First-principles data

PBEsol+DMFT run on CuNi5Zn2 (space group I4/mmm), on the lattice of CuNi5Al2 finished: electronic heat capacity coefficient γ = 42.248 mJ/(mol K²)
r2SCAN run on MnPdPtZn (space group I-4m2) finished: energy above hull = 30 meV/atom, cohesive energy = 4.27 eV/atom, states at Fermi level = 0.16 per eV per atom, unenhanced Sommerfeld coefficient = 1.48 mJ/(mol K²), density = 12.18 g/cm³, formation energy with spin-orbit coupling = -0.632 eV/atom
r2SCAN run on Sr2CaAg6 (space group P6/mmm) finished: energy above hull = 30 meV/atom, cohesive energy = 2.80 eV/atom, states at Fermi level = 0.37 per eV per atom, unenhanced Sommerfeld coefficient = 7.74 mJ/(mol K²), density = 6.25 g/cm³
PBEsol+DMFT run on Ta2W4Mo (space group R-3m) finished: electronic heat capacity coefficient γ = 6.685 mJ/(mol K²)
r2SCAN run on CdAlBiS (space group R3m) finished: lowest optical phonon at the zone centre (negative if imaginary) = 40.94 cm⁻¹, mean linear thermal expansion coefficient at 300 K = 7.549 10⁻⁶/K, thermal expansion coefficient across the c axis at 300 K = 8.517 10⁻⁶/K, thermal expansion coefficient along the c axis at 300 K = 5.613 10⁻⁶/K, mean Grüneisen parameter at 300 K = 0.827, heat capacity at constant pressure at 300 K = 92.92 J/(mol K)
r2SCAN run on LaSc4Au5 (space group P4/mmm) finished: energy above hull = 23 meV/atom, cohesive energy = 4.56 eV/atom, states at Fermi level = 0.60 per eV per atom, unenhanced Sommerfeld coefficient = 14.0 mJ/(mol K²), density = 10.51 g/cm³, formation energy with spin-orbit coupling = -0.880 eV/atom
r2SCAN run on Tm3PbC (space group Pm-3m) finished: isochoric heat capacity (50 K) = 55.5 J/(mol K), isochoric heat capacity (100 K) = 85.5 J/(mol K), isochoric heat capacity (200 K) = 106.0 J/(mol K), isochoric heat capacity (298 K) = 114.5 J/(mol K), isochoric heat capacity (600 K) = 122.0 J/(mol K), isochoric heat capacity (1000 K) = 123.5 J/(mol K)
r2SCAN run on EuAsO3 (space group P21/m) finished: energy above hull = 53 meV/atom, cohesive energy = 5.01 eV/atom, states at Fermi level = 0.86 per eV per atom, unenhanced Sommerfeld coefficient = 10.10 mJ/(mol K²), density = 6.72 g/cm³
r2SCAN run on Zn4InGaO7 (space group P63/mmc) finished: vibrational entropy (50 K) = 18 J/(mol K), vibrational entropy (100 K) = 68 J/(mol K), vibrational entropy (200 K) = 176 J/(mol K), vibrational entropy (298 K) = 268 J/(mol K), vibrational entropy (600 K) = 465 J/(mol K), vibrational entropy (1000 K) = 625 J/(mol K)
r²SCAN+rVV10, harmonic run on BiClF2 (space group P21/m) finished: ratio of the lowest phonon gap's upper edge to its lower (1 if there is no gap) by r2SCAN = 1, zero-point energy by r2SCAN = 35.9 meV per atom, vibrational entropy at 298 K by r2SCAN = 128.4 J/(mol K)
r²SCAN+rVV10 run on amorphous Y36Zr35La29 oxide (remark: a learned potential made the glass) finished: vibrational entropy at 300 K = 2.63 k_B per atom, zero-point energy = 59.1 meV/atom
r²SCAN, quasi-harmonic to first order, at constant pressure, with the electrons' part, if any run on TaNiGa (space group F-43m) finished: heat capacity at constant pressure at 300 K by r2SCAN = 69.6 J/(mol K)